[r2SCAN+rVV10] C26H32Cl2MnN4O2 (P-1): Mn magnetic moment = 4.21 μ_B
[r2SCAN meta-GGA] Sc2CuGe (P2_1/m, No. 11): Cu magnetic moment = 0.04 μ_B
[r2SCAN+rVV10] Rb2TaBr6 (Fm-3m, No. 225): Ta magnetic moment = 0.62 μ_B
[r2SCAN meta-GGA] Li2EuSiS4 (I-42m, No. 121): Eu magnetic moment = 6.88 μ_B